GGA-PBEsol predicts that CrTe (I-4m2) (remark: not the ground state) has a unit cell volume (4 atoms) of 100.4 Å³.
HSE06 predicts that SrCaSnO₄ (Cmcm, no. 63) has a conventional cell volume of 400.3 Å³ and a number of atoms in the cell of 28.
HSEsol gives chalcopyrite ZnSnAs₂ a cell volume of 395.8 Å³ and a number of formula units Z of 4.
r²SCAN gives Ti2Zn3Sn (P63/mmc) a conventional cell volume of 195.5 Å³ and a number of formula units Z of 2.
SevenNet-l3i5 (machine-learned potential) gives Hf₂Ti₂Ni₄SiGe₃ (Cm, no. 8) a volume of the conventional unit cell (24 atoms) of 377.3 Å³ and a volume per atom of 15.72 Å³.
GGA-PBEsol predicts that B4 MgSe has a unit-cell volume (4 atoms) of 104.6 Å³.
GGA-PBEsol predicts that ZrTiPt₂Si₂ (R3m, no. 160) has a volume of the unit cell (hexagonal axes, 18 atoms) of 316.9 Å³.
GGA-PBE predicts that Ag₂TaNbO₆ (R3̄, no. 148) has a unit cell volume (hexagonal axes) of 371.2 Å³ and a number of atoms in the cell of 30.
PET-OMat-S (machine-learned potential) predicts that Mo₃Rh₂Co (P6̄m2, no. 187) has a volume of the conventional unit cell of 85.58 Å³, a number of atoms in the cell of 6 and a volume per atom of 14.26 Å³.
GGA-PBEsol predicts that Ge₂SSe (R3̄m, no. 166) has a cell volume (hexagonal axes) of 242.9 Å³ and a number of formula units Z of 3.
SevenNet-l3i5 (machine-learned potential) gives ScIn₃O₆ (R3, no. 146) a cell volume V (hexagonal axes, Z = 3) of 388.1 Å³ and a volume per atom of 12.94 Å³.
SevenNet-l3i5 (machine-learned potential) gives alpha-TeO2 (P41212) a unit-cell volume of 188.4 Å³, a number of formula units Z of 4 and a volume per atom of 15.70 Å³.